Simulation summary

At the r2SCAN+rVV10, with polar phonons by Feynman's polaron level, Be$_{2}$GeSe$_{4}$ (I-4) shows a m$_{p}$* (large electron polaron) of 0.443 m_e.
At the r2SCAN level, F$_{6}$GeHg$_{2}$ (P-1) shows a m$_{p}$* (large electron polaron) of 3.386 m_e, a dimensionless Fröhlich parameter α (electrons) of 5.19, a large electron polaron binding energy of 162.8 meV, a hole Fröhlich coupling constant α of 8.00, a ⟨ħω_LO⟩ of 30 meV and a high-frequency relative permittivity used in polaron modelling of 2.84.
At the r2SCAN+rVV10, with polar phonons by Feynman's polaron level, ZnIn2Se4 (I-4) shows a m$_{p}$* (large electron polaron) of 0.152 m_e.
According to r2SCAN+rVV10, rhombohedral CsGeCl3 (R3m) has a m$_{p}$* (large electron polaron) of 1.074 m_e, a hole large-polaron effective mass of 0.341 m_e, a dimensionless Fröhlich parameter α (electrons) of 3.07, a large electron polaron binding energy of 78.8 meV, a hole Fröhlich coupling constant α of 1.97 and a large hole polaron binding energy of 49.8 meV.
At the r2SCAN+rVV10, with polar phonons by Feynman's polaron level, Ca2MgP2 (Cmc21) shows a m$_{p}$* (large electron polaron) of 0.455 m_e.
According to r2SCAN, with polar phonons by Feynman's polaron, MgB2C2 (Pnnm) has a m$_{p}$* (large electron polaron) of 0.699 m_e and a hole large-polaron effective mass of 0.948 m_e.
According to r2SCAN, with polar phonons by Feynman's polaron, Mg$_{2}$Se$_{5}$Zn$_{3}$ (R3m) has a m$_{p}$* (large electron polaron) of 0.172 m_e and a hole large-polaron effective mass of 1.990 m_e.
According to r2SCAN, with polar phonons by Feynman's polaron, F$_{3}$GaMg (R3m) has a m$_{p}$* (large electron polaron) of 1.305 m_e.
At the r2SCAN, with polar phonons by Feynman's polaron level, rutile GeO$_{2}$ shows a m$_{p}$* (large electron polaron) of 0.328 m_e and a hole large-polaron effective mass of 2.239 m_e.